cubic NiFe7 (space group Im-3m); PBEsol; 300 K current-weighted mean free path of conduction electrons 13 nm; transport spin polarization P (majority minus minority) 82 %
tetragonal Ag2EuSi2 (space group I4/mmm); PBEsol; 300 K current-weighted mean free path of conduction electrons 16 nm; current spin polarisation magnitude abs(P) 0.0 %
quadruple perovskite V4Mn3CaO12; PBEsol; 300 K current-weighted mean free path of conduction electrons 4.1 nm; transport spin polarization P (majority minus minority) 18 %